{"compound": "RaLa3Sc4O11(OH)", "space_group": "Pm, no. 6", "method": "r2SCAN meta-GGA", "energy above the ground-state hull [meV/atom]": 46, "cohesive energy [eV per atom]": 6.64, "ρ_calc [g/cm^3]": 6.08, "E_form (SOC) [eV per atom]": -3.505}